Simulation summary

We ran r²SCAN on Mn5Co in Cmmm and found that its rms displacement along one axis at 298 K (Mn) is 0.084 Å and its rms displacement along one axis at 298 K (Co) is 0.078 Å.